Within PBEsol, MnFePd3Ni3 [P-4m2] (remark: doubtful; another spin order may be lower) is found to have a total magnetic moment per formula unit of 9.67 μB.
Mg3Br4Cl2 [C2/c, #15] was studied in r²SCAN+rVV10, where its net moment equals 0.00 μB/formula unit.